First-principles data

Task: estimate the r²SCAN result for GaAg6Mg in #123.
Answer: field gradient Vzz (Mg) -0.33 ×10²¹ V/m², field gradient's asymmetry (Mg) 0.00, quadrupole coupling size (Mg) 1.60 MHz, highest NQR line (Mg) 0.479 MHz, field gradient Vzz (Ga) 0.63 ×10²¹ V/m² and field gradient's asymmetry (Ga) 0.00

Q: What does r2SCAN with spin–orbit coupling give for Sn2SeS in Pmn21 (remark: The undoped crystal's own electrons and holes change the coefficient by 10 μV/K or more up to 10¹⁸ per cm³ at 900 K, and the second set's often at heavier doping and lower temperature too. Those values hang on the gap, and on giving electrons and holes the same relaxation time. r2SCAN usually makes a gap too narrow. HSE06 gives these bands a gap of 1.01 eV)?
A: The undoped Seebeck coefficient with scattering by density of states (600 K) is -550 μV/K and the undoped Seebeck coefficient with scattering by density of states (900 K) is -341 μV/K.

Q: What does PBEsol with ACBN0's U's give for BeCs2O2 in #14?
A: The mean U of the most electronegative anion's p shell by ACBN0 is 6.8 eV.

Q: What does r2SCAN+rVV10 give for amorphous (SiO2)0.6(SrO)0.4 (remark: a learned potential made the glass)?
A: The Cahill-Pohl minimum thermal conductivity at 300 K is 0.88 W/(m K), the Cahill-Pohl minimum thermal conductivity at high temperature is 0.97 W/(m K), the longitudinal speed of sound is 4.99 km/s and the transverse speed of sound is 2.72 km/s.

Task: estimate the PBEsol result for a neutral W vacancy defect (Vac_W) in WK3S4 in #217 (32-atom cell, from the pure elements).
Answer: defect formation energy 4.14 eV

Q: What does r2SCAN+rVV10 give for VTiNO7 in #33?
A: The density is 3.04 g/cm³, the energy above competing phases is 75 meV/atom and the cohesive energy is 5.36 eV/atom.

Q: What does r²SCAN give for the (111) surface plane of Be13Np in #226 (terminated by 3 Be over Np)?
A: The work function is 3.98 eV.

Q: What does r2SCAN+rVV10 give for CsSmMnSe3 in Cmcm?
A: The mean Bader basin volume (Cs) is 38.2 Å³, the mean Bader basin volume (Sm) is 18.4 Å³, the mean Bader basin volume (Mn) is 14.5 Å³ and the mean Bader basin volume (Se) is 38.4 Å³.

Q: What does MGGAC give for ordered CdS0.8Se0.2 in #160?
A: The calculated smallest direct gap is 1.779 eV.

Task: estimate the r2SCAN with HSE06's shift result for amorphous (ZnO)0.765(In2O3)0.235 (remark: a learned potential made the glass).
Answer: refractive index at 633 nm 2.156

Q: What does r2SCAN+U give for MoGaSr4O8 in #65?
A: The electron density of states mass is 3.2 m_e, the effective density of conduction states at 300 K is 1.4e+20 per cm³, the distance to the next conduction band of its spin is 0.08 eV, the hole mass is 33 m_e, the hole density of states mass is 15 m_e and the effective density of valence states at 300 K is 1.4e+21 per cm³.

Q: What does r2SCAN+rVV10 give for Be2PH in P21/c?
A: The net moment is 0.00 μB per atom.

Q: What does r²SCAN give for KTa3O12Te2 in #57?
A: The electron mass (along c) is 0.65 m_e, the electron mass (along a) is 4.9 m_e and the electron mass (along b) is 6.3 m_e.

Task: estimate the r2SCAN+U result for VZn2O4 in #74.
Answer: bulk modulus 182 GPa

Q: What does r2SCAN+U give for NaNi(SO4)F·2H2O in P21/m?
A: The quadrupole coupling size (Ni) is 6.84 MHz, the highest NQR line (Ni) is 3.51 MHz, the field gradient Vzz (S) is -1.90 ×10²¹ V/m², the field gradient's asymmetry (S) is 0.30, the quadrupole coupling size (S) is 3.19 MHz and the highest NQR line (S) is 1.62 MHz.

Task: estimate the r2SCAN+rVV10 result for LaRbSe4 in #125 (at 300 K).
Answer: lattice thermal conductivity 1.4 W/(m K), isotopically pure lattice thermal conductivity 1.4 W/(m K), lattice thermal conductivity in 100 nm grains 1.1 W/(m K), lattice thermal diffusivity 1.0 mm²/s, isochoric heat capacity 1.34 MJ/(m³ K) and heat capacity weighted anharmonic linewidth percent of frequency 2.6

Q: What does PBEsol+DMFT at 600 K with a fixed double counting give for V2NbAs3 in #187 (double counting: fixed, kelvin: 600)?
A: The magnetic ions' share of the states at the poorer edge of the gap by DMFT, taken as 0 if there is no gap or a wide band sets it is 0.00 %.

Task: estimate the r²SCAN result for Li3AsO4 in Pmn21 (at 300 K).
Answer: lattice thermal conductivity 16 W/(m K), isotopically pure lattice thermal conductivity 16 W/(m K), lattice thermal conductivity in 100 nm grains 9.5 W/(m K), lattice thermal diffusivity 5.6 mm²/s, isochoric heat capacity 2.78 MJ/(m³ K) and heat capacity weighted anharmonic linewidth percent of frequency 1.1

Q: What does r2SCAN with HSE06 band edges give for Sb replacing Ge (Sb_Ge) in ordered Cd0.5Zn0.5GeP2 in #82 (site 2d at 0 0.5 0.75)?
A: The transition level above valence band (+1/0) is 1.36 eV, the transition level below conduction band (+1/0) is 0.48 eV, the transition level above valence band (0/-1) is 1.70 eV and the transition level below conduction band (0/-1) is 0.15 eV.

Task: estimate the r²SCAN result for the (110) surface plane of Zn4B6O13 in #217 (terminated by a half layer of B over 2 O, from the bulk band edges).
Answer: surface ionization energy 7.85 eV

Task: estimate the r²SCAN result for Sn4ZnPt3Ba2 in #115.
Answer: calculated band gap 0.00 eV

Q: What does r2SCAN+U give for NpCs3Cl8 in #9?
A: The net moment is 0.17 μB per atom.

Task: estimate the r2SCAN+rVV10 result for the (103) surface plane of CdCuAgSiTe4 in #82 (terminated by Ag over Te, from the bulk band edges).
Answer: surface ionization energy 4.90 eV

Q: What does r2SCAN+rVV10 give for TlScSe4 in P4/nbm?
A: The electrons per atom (filled shells, Tl 6s) is 1.9, the band centre from the valence band top (filled shells, Tl 6s) is -5.33 eV, the electrons per atom (filled shells, Tl 6p) is 0.9, the electrons per atom (filled shells, Sc 3d) is 1.7, the band centre from the valence band top (filled shells, Sc 3d) is -3.08 eV and the electrons per atom (filled shells, Se 4p) is 4.4.